Simulation summary

Experiment gives Al3V (I4/mmm) a = 3.78, c = 8.33 Å (D0_22). According to SCAN, D022 Al3V has a lattice constant a of 3.746 Å and a lattice constant c of 8.241 Å.
According to HSE06+D3, rhombohedral SnNaRbSbBr (space group R3m, rhombohedral) has a calculated least direct gap of 1.67 eV and a density of 4.45 g/cm³.
At the r2SCAN+rVV10 level, tetragonal LaBaO2Cl (space group P4mm, tetragonal) shows an electron mass (in the ab plane) of 0.57 m_e and an electron mass (along c) of 0.64 m_e.
According to r2SCAN+rVV10 with HSE06 band edges, F-43m GaSb(110)/Fm-3m Na2O(110) has a valence offset (film less substrate) of 2.32 eV and a conduction offset (film less substrate) of -0.653 eV.
At the r2SCAN level, monoclinic Zr4HfN (11-3) (space group C2/c, monoclinic) shows a surface energy of 2.01 J/m2.
According to r2SCAN+rVV10, orthorhombic USr2RbS5 (space group Immm, orthorhombic) has an electron density of states mass of 6.2 m_e, an effective density of conduction states at 300 K of 3.9e+20 per cm³, a distance to the next conduction band of its spin of 0.03 eV, a hole density of states mass of 23 m_e, an effective density of valence states at 300 K of 2.8e+21 per cm³ and a distance to the next valence band of its spin of 0.04 eV.
According to r2SCAN, tetragonal RuNbCa (space group P4/nmm, tetragonal) has a volume of 23.1 Å³/atom.
At the r2SCAN level, tetragonal RuHf2Si2 (space group P4/mbm, tetragonal) (remark: metallic, and in good metals electrons carry most of the heat) shows a bulk over shear modulus of 1.91, a longitudinal sound speed of 5.52 km/s, a transverse sound speed of 3.06 km/s, a mean sound speed of 3.41 km/s, a Debye temperature of 402 K and a minimum lattice thermal conductivity of 1.0 W/(m K).